DFT results

| Crystal | Symmetry | Method | Result |
|---|---|---|---|
| CaGe2Ir2 | I4/mmm | HISS | unit cell volume (Z = 2) 182.5 Å³ |
| ordered Ta₀.₂₅Nb₀.₇₅N | Cm, #8 | PBEsol | unit cell volume (16 atoms) 170.4 Å³; volume per atom 10.65 Å³ |
| Bi2O2S | Pnnm | r2SCAN+rVV10 | unit cell volume 176.0 Å³; number of formula units Z 2 |
| Ag₃WO₃F₃ | R3, #146 | TM | conventional cell volume (hexagonal axes, Z = 3) 405.8 Å³ |